Simulation summary

monoclinic Cr2SbO6 [C2/m, #12] | r2SCAN+U | net moment: 5.00 μB/formula unit
cubic ThSn [Fm-3m, #225] | r²SCAN | magnetic moment: 0.00 μB/formula unit
CuNi2O3 [C2/m] | r2SCAN+U | magnetic moment: 0.00 μB per formula unit
orthorhombic Li2MgTiO4 [Pmn21, #31] | r²SCAN | total spin moment: 0.00 μB/formula unit
cubic ScHfIrCo [F-43m, #216] | LDA | total spin moment per formula unit: 0.57 μB
tetragonal Ni2Pd4AgBi [P4/mmm, #123] | GGA-PBEsol (remark: another spin order may be lower) | total spin moment: 0.82 μB per formula unit
monoclinic PaTeI2 [Cm, #8] | r2SCAN+rVV10 | net moment: 1.0 μB/formula unit
rhombohedral bismuth manganese trioxide [R3, #146] | GGA-PBEsol (remark: not the ground state) | total spin moment: 1.00 μB/formula unit